Calculated properties

Calculations on intermetallic Mg2Pd4In3 in P-3m1, No. 164 with r²SCAN yield an energy above the ground-state hull of 64 meV per atom, a cohesive energy of 3.59 eV/atom, a Fermi-level density of states of 0.33 per eV per atom, a γ_band of 7.11 mJ/(mol K²) and a mass density of 8.66 g/cm3.
Calculations on bismuth gallium oxide (Bi5Ga2O12) in C2/m, No. 12 with r²SCAN yield an energy above the ground-state hull of 61 meV per atom, a cohesive energy of 4.05 eV/atom, a Fermi-level density of states of 0.33 per eV per atom, a γ_band of 14.8 mJ/(mol K²), a mass density of 8.91 g/cm3 and a heat of formation with spin-orbit effects included of -1.229 eV/atom.
With r²SCAN, we obtain for CaIrSiN in P4/nmm, No. 129 an energy above the ground-state hull of 0.0 meV per atom, a cohesive energy of 5.83 eV/atom, a Fermi-level density of states of 0.14 per eV per atom, a γ_band of 1.28 mJ/(mol K²), a mass density of 7.18 g/cm3 and a heat of formation with spin-orbit effects included of -1.159 eV/atom.
Calculations on yttrium tantalum iridium germanide (Y2TaIr4Ge3) in P-4m2, No. 115 with r²SCAN yield an energy above the ground-state hull of 59 meV per atom, a cohesive energy of 6.47 eV/atom, a Fermi-level density of states of 0.55 per eV per atom, a γ_band of 12.9 mJ/(mol K²), a mass density of 12.32 g/cm3 and a heat of formation with spin-orbit effects included of -0.834 eV/atom.